Computed values

crystal; space group; case; functional; remark; result; measured
Tl2ReF6; P-3m1; -; r²SCAN shifted to the HSE06 gap; -; "refractive index at 589 nm (across c) 1.80; refractive index at 589 nm (along c) 1.77"; -
LiLa2MnSe5; Cmc21; -; r2SCAN; -; "largest spin moment within a sphere 3.72 μB; best other order less best altermagnet -33 meV per magnetic atom"; -
InCuAu₂; Pmmn; -; r2SCAN; -; states at Fermi level with spin-orbit coupling 0.33 per eV per atom; -
Y2ZrIn3; P4/mmm; -; r2SCAN; -; mean spins with what they induce (Y) 0.45 μB; -
Al₅NiCo₂; I4mm; +1.2% uniaxial strain along [100]; PBEsol; -; volume 12.4 Å³ per atom; -
Al₃Li; Cmmm; -; r2SCAN; -; volume 16.1 Å³ per atom; -
Pb₄KS₅; C2/m; -; r²SCAN+rVV10; -; states at Fermi level with spin-orbit coupling 0.47 per eV per atom; -
Al₂In₄P₃Sb₃; P3m1; -0.8% uniaxial strain along [11-20]; r2SCAN; -; lowest optical phonon at the zone centre (negative if imaginary) 27.59 cm⁻¹; -
Hg0.4375Zn0.5625S0.875Te0.125/AlAs0.8125Sb0.1875 on Ge0.90625Sn0.09375(110); -; -; HSE06 + spin-orbit coupling; this method failed a lab check: barrier for electrons; electron barrier from the first layer into the second 0.917 eV; -
YbRu2Si2; I4/mmm; -; r2SCAN; -; "mean Bader charge (Yb) 1.56 e; mean Bader charge (Ru) -1.10 e; mean Bader charge (Si) 0.32 e"; -
GaAs(110) grown on Ba₂MgWO₆(110); -; -; r²SCAN+rVV10; -; "work of separation 0.706 J/m²; shortest distance across 1.94 Å; interface dipole 1.34 eV"; -
CaAg4Zn2; I4/mmm; -; r2SCAN; -; "superconducting gap 0.020 meV; London penetration depth 38 nm; coherence length 6400 nm; Sommerfeld coefficient with phonon enhancement 8.6 mJ/(K² mol of formula units); states of both spins at Fermi level 0.37 per eV per atom; plasma energy 6.1 eV"; -
Bi2OSe2; P4/nmm; -; r²SCAN + spin-orbit coupling; The undoped crystal's own electrons and holes change the coefficient by 10 μV/K or more up to 10¹⁹ per cm³ at 600 K and up to 10²⁰ at 900 K, and the second set's often at heavier doping and lower temperature too. Those values, of which some even have their sign reversed, hang on the gap, and on giving electrons and holes the same relaxation time. r2SCAN usually makes a gap too narrow. HSE06 gives these bands a gap of 0.48 eV; "undoped conductivity over relaxation time (300 K) 0.0055 ×10¹⁸ per Ω m s; undoped conductivity over relaxation time (600 K) 0.43 ×10¹⁸ per Ω m s; undoped conductivity over relaxation time (900 K) 2.2 ×10¹⁸ per Ω m s"; -
In5As3Se3; Cm; (001) surface; r2SCAN; may be polar; surface energy 0.58 J/m²; -
Fe4InSb12; Im-3; -; r2SCAN; metallic, and in good metals electrons carry most of the heat; "bulk over shear modulus 1.40; longitudinal sound speed 4.34 km/s; transverse sound speed 2.63 km/s; mean sound speed 2.90 km/s; Debye temperature 303 K; minimum lattice thermal conductivity 0.65 W/(m K)"; -
BiRbF₄; Pmmn; -; HSE06; -; "calculated least direct gap 6.63 eV; calculated band gap with spin-orbit coupling 5.74 eV; calculated least direct gap with spin-orbit coupling 5.86 eV"; -
fluorite cadmium(II) fluoride; -; -; r2SCAN; -; formation energy -2.50 eV per atom; formation enthalpy = -700.4 kJ/mol (C1 (fluorite), 298.15 K)
Hf2NiAu3Al2; P3m1; -; r2SCAN; -; "plasma frequency 3.23 eV; rms Fermi velocity 4.22 ×10⁵ m/s; resistivity times mean free path 21.8 ×10⁻¹⁶ Ω m²; lowest plasma frequency 1.97 eV; highest plasma frequency 3.70 eV; resistivity times mean free path along best axis 17.4 ×10⁻¹⁶ Ω m²"; -
ordered Cd₀.₈Zn₀.₂Te; R3m; -; HSE06 + spin-orbit coupling; -; undoped Seebeck coefficient with scattering by density of states (900 K) -721 μV/K; -
ZnFe₅; Cmmm; -; r2SCAN; -; "nearest neighbours (Fe–Fe) 2.44 Å; nearest neighbours (Fe–Zn) 2.51 Å"; -
Cu₂Bi₂CaO₄Se₂; I4/mmm; -; r²SCAN+rVV10; -; "width of hyperbolic range 0.00 eV; mean interband ε2 from 800 to 2500 nm 6.9"; -
GaBaSi; P6₃/mmc; -; r2SCAN; -; "electrons per atom (filled shells, Si 3p) 3.3; band centre from the Fermi level (filled shells, Si 3p) -2.88 eV"; -
BaGeS₃; P2₁/c; -; r²SCAN+rVV10; -; elastic constant (C46) -4.8 GPa; -
AuIn5Te8; C2; -; r²SCAN and r²SCAN+rVV10; -; highest polar longitudinal frequency 188 cm-1; -
amorphous Al₀.₅₇B₀.₂₉Si₀.₁₄O₀.₈₅₂N₀.₄₇₉; -; -; r2SCAN; a learned potential made the glass; static dielectric constant 7.400; -
Sn2Se3S; P-1; -; r²SCAN+rVV10; -; "elastic constant (C45) 0.2 GPa; elastic constant (C46) 13.6 GPa; elastic constant (C56) 0.0 GPa"; -
Rb3TlTe2; Ibam; -; r²SCAN+rVV10; -; "band centre from the valence band top (filled shells, Te 5s) -9.67 eV; electrons per atom (filled shells, Te 5p) 5.0; band centre from the valence band top (filled shells, Te 5p) -1.22 eV"; -
Fe5O(PO4)3; P21/m; -; r²SCAN+U; -; "nearest neighbours (P–O) 1.50 Å; nearest neighbours (Fe–O) 1.90 Å"; -
IrSiSe; P2₁/c; -; r2SCAN; -; calculated band gap 0.08 eV; -
K8HI4Cl3; R-3m; -; r²SCAN+rVV10; -; formation energy -1.71 eV per atom; -
GaInScY; F4̄3m; -; r2SCAN; -; "permittivity at 633 nm (ε1) -0.94; permittivity at 633 nm (ε2) 26"; -
ZnTl2SnAs4; I-42m; -; PBEsol; -; bulk modulus 53 GPa; -